When Sc3CdO (Pm-3m) is calculated with r²SCAN, the resistivity at 300 K of a square wire 8 nm wide in r2SCAN is 36.6 μΩ cm.
When Ti3B4Sb (P-6m2) is calculated with r²SCAN, the resistivity at 300 K of a square wire 8 nm wide in r2SCAN is 28.3 μΩ cm.
We ran r²SCAN on NiPtBe2 (Fm-3m) and found that its resistivity at 300 K of a square wire 8 nm wide in r2SCAN is 22.2 μΩ cm.
When Ni2AlSi (P4/mmm) is calculated with r²SCAN, the resistivity at 300 K of a square wire 8 nm wide in r2SCAN is 19.3 μΩ cm.